Simulation summary

Calculations on Al0.0625Ga0.9375As0.1875P0.8125/GaAs0.375P0.625 on Al0.75Ga0.25P(001) with HSE06 + SOC yield a conduction-band offset (GaAs$_{0.375}$P$_{0.625}$ minus Al$_{0.0625}$Ga$_{0.9375}$As$_{0.1875}$P$_{0.8125}$) of 0.031 eV, a valence-band offset (Al$_{0.0625}$Ga$_{0.9375}$As$_{0.1875}$P$_{0.8125}$ minus GaAs$_{0.375}$P$_{0.625}$) of -0.186 eV, a calculated energy gap of Al$_{0.0625}$Ga$_{0.9375}$As$_{0.1875}$P$_{0.8125}$ of 2.090 eV and a calculated energy gap of GaAs$_{0.375}$P$_{0.625}$ of 1.935 eV.

With hybrid DFT (HSE06), we obtain for FrCeAgS$_3$ (Cmcm) a calculated minimum vertical gap between the valence and conduction bands of 2.00 eV, a calculated band gap with SOC of 1.68 eV and a calculated lowest direct bandgap including spin-orbit interaction of 1.85 eV.